Calculated properties

Within PBEsol, TaNbWMo (F-43m) is found to have a lowest optical phonon at the zone centre (negative if imaginary) of 174.5 cm⁻¹, an electron-phonon coupling constant λ of 0.255 and an electrons' mean free path at 300 K of 16.86 nm.